When alpha-EuB2O4 (calculated at 300 K) is calculated with DFT-r2SCAN, the median relaxation time of heat-carrying phonons along the lowest-κ direction is 14 ps.